Calculated properties

## orthorhombic MgCoAs (010) [#62], d_slab = 9.8 Å
PBEsol+DMFT results
electronic specific-heat coefficient γ: 9.561 mJ/(mol K²)

## tetragonal ZrCo₄P₂ (001) [#136], d_slab = 8.7 Å
PBEsol+DMFT results
electronic specific-heat coefficient γ: 36.603 mJ/(mol K²)

## cubic MgZrNi₂ (110) [#225], d_slab = 4.4 Å
PBEsol+DMFT results
electronic specific-heat coefficient γ: 9.184 mJ/(mol K²)

## BaRh2Zn3 [P6/mmm]
PBEsol+DMFT results
electronic specific-heat coefficient γ: 3.768 mJ/(mol K²)

## ZrNbCN [P4/mmm]
PBEsol+DMFT results
electronic specific-heat coefficient γ: 3.684 mJ/(mol K²)

## orthorhombic Co₅Cu₂ (100) [#71], d_slab = 3.7 Å
PBEsol+DMFT results
electronic specific-heat coefficient γ: 302.89 mJ/(mol K²)

## tetragonal BaNb₅O₈ [#83]
PBEsol+DMFT results
electronic specific-heat coefficient γ: 5.11 mJ/(mol K²)

## tetragonal Co₂ZrGe₂ [#139]
PBEsol+DMFT results
electronic specific-heat coefficient γ: 9.930 mJ/(mol K²)

## IrCoPb2 [P4/mmm]
PBEsol+DMFT results
electronic specific-heat coefficient γ: 64.60 mJ/(mol K²)

## tetragonal Ti₄CoCu [#123]
PBEsol+DMFT results
electronic specific-heat coefficient γ: 13.356 mJ/(mol K²)

## tetragonal CdVO₃ [#140]
PBEsol+DMFT results
electronic specific-heat coefficient γ: 10.710 mJ/(mol K²)

## rhombohedral Fe₃Si₂ [#166], (0001) biaxial strain, ε = -2.25%
PBEsol+DMFT results
electronic specific-heat coefficient γ: 50.95 mJ/(mol K²)